DFT results

2H-TaSe2 (#194), NSP calculation
functional: r2SCAN+rVV10
density: 8.38 g cm⁻³
cohesive energy (E_coh): 5.51 eV per atom
electronic density of states at the Fermi level N(E_F): 0.856 per eV per atom
experiment: TaSe2 (2H, P63/mmc): density = 8.669 g/cm³

orthorhombic Sc4Sb3Se (#65)
functional: r2SCAN+rVV10
density: 5.42 g cm⁻³
energy above the lowest-energy combination of other phases: 13 meV atom⁻¹
cohesive energy (E_coh): 4.80 eV per atom
electronic density of states at the Fermi level N(E_F): 0.28 per eV per atom